DFT results

- trigonal Al2Pt2MgSc (space group P-3m1): r²SCAN states at the Fermi level per eV per atom of its element (Sc 3d) 0.84, states at the Fermi level per eV per atom of its element (Pt 5d) 0.20, states at the Fermi level per eV per atom of its element (Al 3p) 0.49
- orthorhombic CuIrRhZr (space group Pmmm): r²SCAN states at the Fermi level per eV per atom of its element (Zr 4d) 0.28, states at the Fermi level per eV per atom of its element (Rh 4d) 1.08, states at the Fermi level per eV per atom of its element (Ir 5d) 1.20, states at the Fermi level per eV per atom of its element (Cu 3d) 0.41